First-principles data

## Br6 Mn2 V1 (Pnnm)
r2SCAN+U+rVV10 results
unit cell volume: 466.7 Å³
number of atoms in the cell: 18

## Ba2 Co1 N1 Na1 (P4/mmm)
SevenNet-0 (machine-learned potential) results
unit cell volume (Z = 1): 131.3 Å³

## Fe4 Si2 Tm1 (P4_2/mnm)
MACE-MPA-0 (machine-learned potential) results
unit cell volume: 187.3 Å³
number of formula units Z: 2

## Zr8Ni (I4/mmm)
GGA-PBEsol results
unit cell volume (Z = 2): 369.8 Å³

## Co2 Ge1 Zr1 (Fm-3m)
r²SCAN results
unit cell volume (Z = 4): 219.8 Å³
volume per atom: 13.74 Å³

## Al6 Cu1 Ni2 (Immm)
r²SCAN results
unit cell volume: 273.8 Å³
number of atoms in the cell: 18

## Mg2Sn2PAs3 (C2)
optB86b-vdW results
unit cell volume: 437.0 Å³
number of formula units Z: 2

## AuIn (Pm-3m)
r²SCAN results
unit cell volume (Z = 1): 41.29 Å³

## Mg1 O3 V1 (Pm-3m)
CHGNet 0.3.0 (machine-learned potential) results
unit cell volume: 54.84 Å³
number of formula units Z: 1
volume per atom: 10.97 Å³

## Au1 Bi1 O2 (C2/m)
SevenNet-l3i5 (machine-learned potential) results
unit cell volume (Z = 4): 301.4 Å³

## ordered Al0.125In0.875P0.25Sb0.75 (Pm)
GGA-PBEsol results
unit cell volume: 502.5 Å³
number of atoms in the cell: 16

## Ni1 Pt3 Si4 (P2_1/m)
MACE-MPA-0 (machine-learned potential) results
unit cell volume: 231.2 Å³
number of atoms in the cell: 16

## Bi3 Sb1 V6 (R3m)
r²SCAN results
unit cell volume (hexagonal axes, 30 atoms): 560.6 Å³

## Co2 La2 O3 Te2 (I4/mmm)
r²SCAN results
unit cell volume: 343.3 Å³
number of formula units Z: 2
volume per atom: 19.07 Å³

## α-boric oxide
r2SCAN+rVV10 results
unit cell volume: 133.2 Å³
number of atoms in the cell: 15
volume per atom: 8.880 Å³

## BaGeH4 (P4/nmm)
rev-vdW-DF2 results
unit cell volume: 159.7 Å³
number of atoms in the cell: 12
volume per atom: 13.31 Å³

## C2 N2 Nb3 Zr1 (P4/mmm)
PET-OMat-S (machine-learned potential) results
unit cell volume: 92.45 Å³
number of formula units Z: 1

## SrCaCr2O8 (I-4m2)
GGA-PBEsol results
unit cell volume: 345.3 Å³
number of formula units Z: 2

## titanium(IV) oxide (P3_221)
GGA-PBE results
unit cell volume (Z = 3): 181.5 Å³
volume per atom: 20.16 Å³

## half-Heusler TaCoSn (F-43m)
r²SCAN results
unit cell volume: 207.4 Å³
number of formula units Z: 4

## Cs1 In1 Mo2 O8 (P-3m1)
HSE results
unit cell volume (Z = 1): 248.2 Å³

## Cl2 H1 Y1 (P6_3/mmc)
optB88-vdW results
unit cell volume: 155.2 Å³
number of atoms in the cell: 8
volume per atom: 19.41 Å³

## neodymium hexaboride (Pm-3m)
r2SCAN+D4 results
unit cell volume (7 atoms): 69.79 Å³
volume per atom: 9.970 Å³

## Ba1 Ge1 Hg1 Sr1 (P4_2/mmc)
r²SCAN results
unit cell volume (Z = 2): 257.9 Å³